First-principles data

With DFT-r2SCAN, we obtain for tetragonal FOY a thermal expansion contribution to the band gap temperature coefficient at 300 K of -0.18 meV/K, a zero-point lattice expansion (ZPLE) contribution to the band gap ZPR of -35 meV and a band gap shift at 300 K due to zero-point and thermal lattice expansion of -71 meV. Calculations on cubic SrF2 [Fm-3m] with DFT-r2SCAN yield a thermal expansion contribution to the band gap temperature coefficient at 300 K of -0.32 meV/K, a zero-point lattice expansion (ZPLE) contribution to the band gap ZPR of -55 meV and a band gap shift at 300 K due to zero-point and thermal lattice expansion of -118 meV. With DFT-r2SCAN, we obtain for forsterite (Mg<sub>2</sub>O<sub>4</sub>Si) a thermal expansion contribution to the band gap temperature coefficient at 300 K of -0.24 meV/K, a zero-point lattice expansion (ZPLE) contribution to the band gap ZPR of -86 meV and a band gap shift at 300 K due to zero-point and thermal lattice expansion of -125 meV. Calculations on BaMgO<sub>6</sub>SrTe [F-43m] with DFT-r2SCAN yield a thermal expansion contribution to the band gap temperature coefficient at 300 K of -0.31 meV/K, a zero-point lattice expansion (ZPLE) contribution to the band gap ZPR of -71 meV and a band gap shift at 300 K due to zero-point and thermal lattice expansion of -133 meV. Calculations on zinc-blende Ge<sub>0.5</sub>Si<sub>0.5</sub> [F-43m] with DFT-r2SCAN yield a thermal expansion contribution to the band gap temperature coefficient at 300 K of 0.02 meV/K, a zero-point lattice expansion (ZPLE) contribution to the band gap ZPR of 7 meV and a band gap shift at 300 K due to zero-point and thermal lattice expansion of 9 meV. Calculations on AsBeGeP [I2<sub>1</sub>2<sub>1</sub>2<sub>1</sub>] with DFT-r2SCAN yield a thermal expansion contribution to the band gap temperature coefficient at 300 K of 0.01 meV/K, a zero-point lattice expansion (ZPLE) contribution to the band gap ZPR of 10 meV and a band gap shift at 300 K due to zero-point and thermal lattice expansion of 11 meV.